| Compound | Symmetry | Case | Functional | Result |
|---|---|---|---|---|
| beta-Si3N4 | P63/m | Mg on Si's site next to O on N's site | DFT-HSE06 | M<sub>tot</sub> (q = +1) 2 μ_B; M<sub>tot</sub> (q = 0) 1 μ_B; M<sub>tot</sub> (q = -1) 0 μ_B |
| hexagonal gallium nitride | - | complex of Zn on the Ga site and Li on the Ga site | DFT-HSE06 | M<sub>tot</sub> (q = -1) 2 μ_B; M<sub>tot</sub> (q = -2) 1 μ_B; M<sub>tot</sub> (q = -3) 0 μ_B |